Computed values

Formula  Symmetry  Case  Method  Remark  Result
FrKMnF5  Pmmm  +5.4% shear strain between [001] and [100]  AK13  -  magnetic moment 0.00 μB/atom
ScIr₂Sn₂ intermetallic  Pmmn  -  r²SCAN  -  elastic constant (C11) 237 GPa; elastic constant (C12) 109 GPa; elastic constant (C13) 129 GPa; elastic constant (C22) 238 GPa; elastic constant (C23) 95.1 GPa; elastic constant (C33) 231 GPa
Sc2PdAgGa4  Amm2  -  r²SCAN  -  interband ε2 (0.5 eV) 41; interband ε2 (0.75 eV) 38; interband ε2 (1 eV) 37; interband ε2 (1.25 eV) 30; interband ε2 (1.5 eV) 29; interband ε2 (2 eV) 22
C₂₄H₂₄MnN₆O₁₀  P-1  -  r2SCAN+rVV10  -  magnetisation 0.097 T
La4 S5 Se1  Immm  -  r2SCAN+rVV10  -  elastic constant (C44) 13.5 GPa; elastic constant (C55) 22.4 GPa; elastic constant (C66) 43.9 GPa
scandium gallium sulfide Sc₄GaS₂  Cmcm  -  r²SCAN  metallic, and in good metals electrons carry most of the heat  electronic thermal conductivity by Wiedemann Franz at 300 K 8.1 W/(m K); bulk over shear modulus 1.84; longitudinal sound speed 6.41 km/s; transverse sound speed 3.60 km/s; mean sound speed 4.01 km/s; Debye temperature 443 K; minimum lattice thermal conductivity 1.0 W/(m K)
C9H12N8  P-1  -  r2SCAN+rVV10  -  volume 8.9 Å³/atom
In1 Si1 Te3  P-31m  Cd on the Si site (Cd_Si), 1 in 6  HSE  doubtful: it includes the strain energy of another functional's geometry  substitution energy 1.80 eV